DFT results

At the r2SCAN meta-GGA level, Y2Ti4O11 [C2/c] (at 300 K) shows an intragranular κ_lat along the a axis (grain size 100 nm) of 1.7 W/m·K, an intragrain lattice thermal conductivity along b for a grain size of 100 nm of 2.6 W/m·K and a lattice thermal conductivity along the c axis within a single 100 nm grain of 2.1 W/m·K. According to r2SCAN meta-GGA, CuAuS [Cmcm] (at 300 K) has an intragranular κ_lat along the a axis (grain size 100 nm) of 3.4 W/m·K, an intragrain lattice thermal conductivity along b for a grain size of 100 nm of 1.1 W/m·K and a lattice thermal conductivity along the c axis within a single 100 nm grain of 2.4 W/m·K. According to r2SCAN+U, Ca2FeNbO6 [P21/c] (at 600 K) has an intragranular κ_lat along the a axis (grain size 100 nm) of 2.6 W/m·K, an intragrain lattice thermal conductivity along b for a grain size of 100 nm of 2.5 W/m·K and a lattice thermal conductivity along the c axis within a single 100 nm grain of 2.6 W/m·K. At the r2SCAN meta-GGA level, BaLaZrN3 [P21/m] (at 300 K) shows an intragranular κ_lat along the a axis (grain size 100 nm) of 3.0 W/m·K, an intragrain lattice thermal conductivity along b for a grain size of 100 nm of 3.5 W/m·K and a lattice thermal conductivity along the c axis within a single 100 nm grain of 2.5 W/m·K. According to r2SCAN meta-GGA, Pr2O2S [P-3m1] (at 300 K) has an intragranular κ_lat along the a axis (grain size 100 nm) of 9.0 W/m·K, an intragrain lattice thermal conductivity along b for a grain size of 100 nm of 9.0 W/m·K and a lattice thermal conductivity along the c axis within a single 100 nm grain of 4.7 W/m·K. According to r2SCAN+rVV10, Ag2MnAlSe4 [I-4] (at 300 K) (remark: metallic, and in good metals electrons carry most of the heat; the lattice part leaves out scattering by electrons, so may be too high) has an intragranular κ_lat along the a axis (grain size 100 nm) of 0.74 W/m·K, an intragrain lattice thermal conductivity along b for a grain size of 100 nm of 0.74 W/m·K and a lattice thermal conductivity along the c axis within a single 100 nm grain of 0.68 W/m·K. At the r2SCAN+rVV10 level, CaMn8S16 [P-3m1] (at 600 K) (remark: metallic, and in good metals electrons carry most of the heat; the lattice part leaves out scattering by electrons, so may be too high) shows an intragranular κ_lat along the a axis (grain size 100 nm) of 4.0 W/m·K, an intragrain lattice thermal conductivity along b for a grain size of 100 nm of 4.0 W/m·K and a lattice thermal conductivity along the c axis within a single 100 nm grain of 0.64 W/m·K. At the r2SCAN meta-GGA level, Sc2O2S [P-3m1] (at 600 K) shows an intragranular κ_lat along the a axis (grain size 100 nm) of 6.3 W/m·K, an intragrain lattice thermal conductivity along b for a grain size of 100 nm of 6.3 W/m·K and a lattice thermal conductivity along the c axis within a single 100 nm grain of 4.2 W/m·K.